Simulation summary

According to r2SCAN meta-GGA, a-Fe48Co20W14B18 (remark: a learned potential made the glass) has a density of 9.953 g/cm3, an average CN of 12.187, an average bond distance of 2.507 angstrom and an energy of formation of 0.109 eV atom⁻¹.
At the HSE06 hybrid DFT level, monoclinic BaTm6Ge7O24 (space group P21/m, No. 11) (remark: 4f levels left out) shows a computed energy band gap of 5.61 eV.
According to r2SCAN meta-GGA, a random mixed crystal of NbAs0.5P0.5 (space group I41md, No. 109) has a heat of mixing of 9.9 meV atom⁻¹, a ΔH_mix/[x(1 − x)] of 0.079 eV per shared site, a density of 7.22 g/cm3 and an excess volume relative to Vegard's law of 0.0 %.
At the r2SCAN meta-GGA level, trigonal Tl3Mg2CdF9 (space group P-3m1, No. 164) shows an energy above the ground-state hull of 0.0 meV atom⁻¹, a cohesive energy E_c of 4.05 eV atom⁻¹, a density of 7.18 g/cm3 and a DFT+SOC formation energy of -2.768 eV atom⁻¹.
According to r2SCAN meta-GGA, tetragonal Ag3F2 (space group I4/mmm, No. 139) has an average partial charge on silver by Bader partitioning of 0.50 e and an average partial charge on fluorine by Bader partitioning of -0.75 e.
According to HSE06 + spin-orbit coupling, the GaAs0.375Sb0.625–AlAs heterointerface (substrate: In0.17Ga0.83As(110)) has a band offset CBM(AlAs) − CBM(GaAs0.375Sb0.625) of 0.0605 eV, a band offset VBM(GaAs0.375Sb0.625) − VBM(AlAs) of 1.32 eV, a computed band gap of GaAs0.375Sb0.625 of 0.574 eV and a computed band gap of AlAs of 1.95 eV.
At the HSE06+D3(BJ) level, orthorhombic C6H2Br2N2O (space group P212121, No. 19) (at 1 GPa) shows an electron effective mass of 3.16 m0.
According to r2SCAN+rVV10, monoclinic TlGeSbO4 (space group P21/m, No. 11) has an energy above the ground-state hull of 89 meV atom⁻¹, a cohesive energy E_c of 4.37 eV atom⁻¹, a density of 6.46 g/cm3 and a DFT+SOC formation energy of -1.396 eV atom⁻¹.
According to MS1, bismuth on the tellurium site (Bi_{Te}) in tetragonal MnZn3Te4 (space group P-42m, No. 111) (1 in 16) has a computed largest energy gap near the Fermi level of 0.792 eV and a computed occupied-unoccupied gap of 0.000 eV.
According to HSE06 hybrid DFT, triclinic TiV7O16 (space group P1, No. 1) has an electron effective mass of 1.13 m0.
At the PBEsol+DMFT level, trigonal Rb2NaCoH6 (space group P-3m1, No. 164) shows a highest long-lived on-site d-electron moment in the paramagnetic (PM) phase of 0.000 μB and a largest instantaneous d-electron local moment of 1.179 μB.
At the r2SCAN meta-GGA level, monoclinic Ag5Ga7 (space group C2/m, No. 12) shows a volume-normalized absorption cross section of a small nanosphere in water (400–700 nm) of 8.2 μm²/μm³ and a volume-normalized absorption cross section of a small nanosphere in water (700–1350 nm) of 2.2 μm²/μm³.
At the r2SCAN and r2SCAN+rVV10 level, tetragonal Mg2HgZnSe4 (space group I-42m, No. 121) (remark: signs depend on the cell's orientation) shows a linear electro-optic coefficient r63 of 5.25 pm/V and a linear electro-optic coefficient r41 of 3.89 pm/V.
According to r2SCAN+U, Rb2CaNpO4 (space group P2/m) has a valence band edge splitting ΔE_v between spin channels of 1.61 eV and a CBM offset between the two spin channels of 0.32 eV.
At the r2SCAN+rVV10 level, the tetragonal CdZnTe2(100) [zincblende (110)]/tetragonal InGaSb2(100) [zincblende (110)] heterointerface (remark: not checked against measurements) shows a band offset VBM(CdZnTe2) − VBM(InGaSb2) of -0.66 eV and a band offset CBM(CdZnTe2) − CBM(InGaSb2) of 0.60 eV.
At the r2SCAN+rVV10 with HSE06 band edges level, a silicon vacancy (V_{Si}) in monoclinic Cu2HgSiTe3S (space group Cm, No. 8) (in the growth that favours it most) shows a defect formation energy at the valence band maximum (q = +2) of 1.84 eV, a defect formation energy at the valence band maximum (q = +1) of 2.25 eV, a defect formation energy at the valence band maximum (q = 0) of 1.91 eV, a defect formation energy at the valence band maximum (q = -1) of 2.58 eV, a defect formation energy at the valence band maximum (q = -3) of 3.58 eV and a defect formation energy at the valence band maximum (q = -4) of 4.92 eV.
According to r2SCAN meta-GGA, rhombohedral Pb2CdSnS4 (space group R-3m, No. 166) has a mean atomic volume of 24.4 Å3/atom.
At the r2SCAN+rVV10 level, orthorhombic C3H3F3NNaO3S (space group Pnma, No. 62) shows a conduction-band mass along the layers of 4.2 m0, a m_e* (DOS) of 4.9 m0, a CB effective density of states at 300 K of 2.7e+20 per cm³, a spacing of the two lowest CBs of 0.00 eV, an effective mass of holes of 7.2 m0 and a hole eff. mass (in-plane) of 4.8 m0.
According to r2SCAN meta-GGA, RbRaAs (space group Pnma) has an enthalpy of formation of -0.88 eV atom⁻¹.
According to HSE06 hybrid DFT, monoclinic IrPdSi2 (space group P21/m, No. 11) has a computed energy band gap of 0.00 eV.
At the r2SCAN meta-GGA level, tetragonal Sr2YFe3O8 (space group P4/mmm, No. 123) shows a computed energy band gap of 0.75 eV.
According to r2SCAN meta-GGA, orthorhombic SrIn4Ga (space group Cmcm, No. 63) has an occupation n_4p per Ga atom of 2.2 and a Ga 4p-band center vs. E_F (occupied states) of -3.55 eV.
According to r2SCAN+rVV10, melt-quenched amorphous Te33.33O66.67 (at.%) (remark: a learned potential made the glass) has a specific heat capacity in the harmonic approximation at 100 K of 0.186 J/(g K), a specific heat capacity in the harmonic approximation at 150 K of 0.255 J/(g K), a specific heat capacity in the harmonic approximation at 200 K of 0.306 J/(g K), a specific heat capacity in the harmonic approximation at 250 K of 0.343 J/(g K), a specific heat capacity in the harmonic approximation at 300 K of 0.370 J/(g K) and a specific heat capacity in the harmonic approximation at 400 K of 0.405 J/(g K).
At the r2SCAN meta-GGA level, Al on Hf's site next to a vacancy of O in HfO2 (space group Pca21) shows a metastable transition level ε(2−/1−) measured from the VBM of 5.02 eV and a metastable transition level ε(3−/2−) measured from the VBM of 4.80 eV.